Formula, Space group, Theory, Remark, Pugh ratio (K/G), Longitudinal sound velocity [km/s], Speed of sound (transverse waves) [km/s], Average elastic wave velocity vm [km/s], Debye characteristic temperature [K], Glass limit of κ_lat [W m⁻¹ K⁻¹]
orthorhombic La3SbO7, "Cmcm, No. 63", r2SCAN meta-GGA, -, 2.04, 6.14, 3.34, 3.73, 447, 1.2
monoclinic Ag3InF7 (silver indium fluoride), "Cm, No. 8", r2SCAN meta-GGA, -, 4.48, 3.69, 1.53, 1.73, 212, 0.64
MgTa2N3, P63/mcm, r2SCAN meta-GGA, -, 1.34, 7.13, 4.36, 4.81, 660, 1.9
monoclinic Sn4TeSe2S, "P2/m, No. 10", r2SCAN+rVV10, "metallic, and in good metals electrons carry most of the heat", 1.74, 3.98, 2.27, 2.52, 249, 0.52
rhombohedral NiTi3V2P6O24, "R3, No. 146", r2SCAN+U, -, 2.09, 8.25, 4.46, 4.98, 645, 1.8
YAgSeS, R-3m, r2SCAN meta-GGA, -, 3.65, 4.10, 1.84, 2.07, 216, 0.53
monoclinic BaTi2F10 (barium titanium fluoride), "C2/c, No. 15", r2SCAN meta-GGA, -, 2.46, 4.51, 2.32, 2.59, 323, 0.89
LiAgV2O4F4, P2/c, r2SCAN meta-GGA, -, 2.39, 4.85, 2.52, 2.82, 372, 1.1
Y3RhIr2Zn2In, Amm2, r2SCAN meta-GGA, "metallic, and in good metals electrons carry most of the heat", 3.16, 4.19, 1.97, 2.22, 245, 0.62
Sr3Pt2P4, C2/m, r2SCAN meta-GGA, "metallic, and in good metals electrons carry most of the heat", 1.72, 4.72, 2.70, 3.00, 321, 0.73
full-Heusler CrFe2Si, -, r2SCAN meta-GGA, -, 1.54, 8.05, 4.75, 5.26, 710, 2.0
SrAgAu2Ga2, P-3m1, r2SCAN meta-GGA, "metallic, and in good metals electrons carry most of the heat", 2.45, 3.43, 1.77, 1.98, 213, 0.51